Calculated properties

La6GeAs2S3 (#12) by r2SCAN+rVV10 => formation energy -2.0 eV per atom
PdCuAuIn (Pmmm) by r2SCAN meta-GGA => elastic constant (C44) 46.2 GPa, elastic constant (C55) 40.4 GPa, elastic constant (C66) 64.0 GPa
AuScSnTe3 (#11), p-type transport by r2SCAN + spin-orbit coupling (remark: The undoped crystal's own electrons and holes change the coefficient by 10 μV/K or more up to 10¹⁹ per cm³ at 600 K and up to 10²⁰ at 900 K, and the second set's often at heavier doping and lower temperature too. Those values hang on the gap, and on giving electrons and holes the same relaxation time. r2SCAN usually makes a gap too narrow. HSE06 gives these bands a gap of 0.54 eV) => Seebeck coefficient at 300 K (doping 1e+18 per cm³) 500 μV/K, Seebeck coefficient at 300 K (doping 1e+19 per cm³) 313 μV/K, Seebeck coefficient at 300 K (doping 1e+20 per cm³) 129 μV/K, Seebeck coefficient at 300 K (doping 1e+21 per cm³) 20 μV/K
ordered HgSe0.8S0.2 (#160), electron transport by HSE06 + spin-orbit coupling => highest power factor over relaxation time (300 K) 0.78 ×10¹⁰ W/(m K² s), highest power factor over relaxation time (600 K) 2.0 ×10¹⁰ W/(m K² s), highest power factor over relaxation time (900 K) 3.9 ×10¹⁰ W/(m K² s)